La3Cu2Ag4 (C2/m, no. 12)
functional: r²SCAN
states at the Fermi level: 0.66 per eV per atom

CaLaTeSe (R3m, no. 160)
functional: PBEsol
lowest optical phonon at the zone centre (negative if imaginary): 114.9 cm⁻¹
resistivity from phonons at 300 K (in the basal plane): 37.05 μΩ cm
resistivity from phonons at 300 K (along c): 44.69 μΩ cm
electron-phonon coupling constant λ: 0.351
electrons' mean free path at 300 K: 5.811 nm

Nb2Mn3Pt (R-3m, no. 166), Ag_Pt center, 1/4 substitution
functional: PBEsol
substitution energy: 2.44 eV

Li2Cu2NpS4 (C2/m, no. 12)
functional: r²SCAN
energy above hull: 6 meV/atom
cohesive energy: 4.23 eV/atom
density: 5.01 g/cm³
formation energy with spin-orbit coupling: -1.213 eV/atom